Q: What does r2SCAN with HSE06 band edges give for the point defect O_i in wollastonite-1A (calcium metasilicate) (in the growth regime where the defect forms most readily)?
A: The formation energy with Fermi level at valence band top (charge +2) is 0.75 eV, the formation energy with Fermi level at valence band top (charge +1) is 1.18 eV, the formation energy with Fermi level at valence band top (charge 0) is 2.38 eV, the formation energy with Fermi level at valence band top (charge -1) is 5.94 eV and the formation energy with Fermi level at valence band top (charge -2) is 8.94 eV.

Task: estimate the HSE06 result for Sr4Au2O (I4/mmm).
Answer: calculated band gap 0.00 eV